First-principles data

Q: What does r²SCAN give for Ca<sub>5</sub>RhPd<sub>2</sub> in Pbam?
A: The E<sub>f</sub> is -0.46 eV per atom.